Calculations on Ti2RuNiSb2 in I-42d with SevenNet-l3i5 (machine-learned potential) yield a shear modulus (Hill average) of 41.59 GPa, a Young's modulus (Hill average) of 112.7 GPa, an elastic constant C11 of 185.2 GPa, an elastic constant C12 of 102.8 GPa, an elastic constant C13 of 101.3 GPa and an elastic constant C33 of 181.7 GPa.